Hf2InN in P63/mmc, #194 was studied in HSE06, where its enthalpy of formation equals -1.08 eV per atom.
Within r2SCAN, Hf2ZrIn3 in Cmmm, #65 is found to have an enthalpy of formation of -0.32 eV per atom.
Within r2SCAN, Y2FeIr4Ge3 in P-4m2 is found to have an enthalpy of formation of -0.78 eV per atom.
HfTiN in Cmmm, #65 was studied in r2SCAN, where its enthalpy of formation equals -1.39 eV per atom.
Within r2SCAN, HfNb5C4 in C2/m, #12 is found to have an enthalpy of formation of -0.65 eV per atom.
CaAu4Si in Cmcm, #63 was studied in r2SCAN, where its enthalpy of formation equals -0.39 eV per atom.
Within MACE-MPA-0 (machine-learned potential), MgGeSb2O8 in C2/m is found to have an enthalpy of formation of -1.64 eV per atom.
Fe9ZnCd2 in Cmmm, #65 was studied in TM (remark: doubtful: it includes the strain energy of another functional's geometry), where its enthalpy of formation equals 0.32 eV per atom.
BaAg2Sn2 in I4/mmm, #139 was studied in PBEsol+D3(BJ), where its enthalpy of formation equals -0.47 eV per atom.
Within r2SCAN, ScHfCoCu in F-43m is found to have an enthalpy of formation of -0.25 eV per atom.
Within HSE06, ordered Mg0.4Zn0.6Te in Imm2, #44 (remark: doubtful: it includes the strain energy of another functional's geometry) is found to have an enthalpy of formation of -0.78 eV per atom.
MgInZrN3 in P3m1 was studied in r2SCAN, where its enthalpy of formation equals -1.03 eV per atom.
YMg2Pd2 in I4/mmm, #139 was studied in r2SCAN, where its enthalpy of formation equals -0.63 eV per atom.
Within r2SCAN, BaGeV2O8 in C2/m is found to have an enthalpy of formation of -2.59 eV per atom.
FeBPO4(OH)2 in P3221, #154 was studied in r2SCAN+U, where its enthalpy of formation equals -2.04 eV per atom.
Rh5Pt in P4/mmm, #123 was studied in PBEsol, where its enthalpy of formation equals -0.01 eV per atom.
Within r2SCAN, Ba2AuIn5 in Cmcm, #63 is found to have an enthalpy of formation of -0.58 eV per atom.
SmMoO3 in Pnma, #62 was studied in r2SCAN, where its enthalpy of formation equals -2.78 eV per atom.
Na2LiGaP2 in Cmce, #64 was studied in r2SCAN, where its enthalpy of formation equals -0.68 eV per atom.
NiPb3 in Pnma, #62 was studied in r2SCAN, where its enthalpy of formation equals 0.05 eV per atom.
Within r2SCAN+U, Sr2FeO4 in I4/mmm is found to have an enthalpy of formation of -2.52 eV per atom.
Within r2SCAN, TiCo5Bi in P-3, #147 is found to have an enthalpy of formation of -0.04 eV per atom.
Within PBEsol, ordered Zr0.8Ti0.2N in R-3m, #166 is found to have an enthalpy of formation of -1.94 eV per atom.
VCoCuAl in F-43m, #216 was studied in r2SCAN, where its enthalpy of formation equals -0.22 eV per atom.
Sr6N3ClF2 in P-3m1, #164 was studied in r2SCAN, where its enthalpy of formation equals -1.94 eV per atom.
Within r2SCAN, MgPdC in P3, #143 is found to have an enthalpy of formation of -0.29 eV per atom.
Within r2SCAN, AgGaSiO5 in Pmma is found to have an enthalpy of formation of -1.72 eV per atom.
Ti6O in Cmmm, #65 was studied in revTPSS, where its enthalpy of formation equals -0.83 eV per atom.
W3N in P6322, #182 was studied in r2SCAN, where its enthalpy of formation equals -0.04 eV per atom.
Within r2SCAN+U, Au2ZrTiO5 in P-1, #2 is found to have an enthalpy of formation of -2.35 eV per atom.
Tb2Fe3Si5 in P4/mnc, #128 was studied in r2SCAN, where its enthalpy of formation equals -0.57 eV per atom.
CsV3Br12 in R3c was studied in r2SCAN+U+rVV10, where its enthalpy of formation equals -0.93 eV per atom.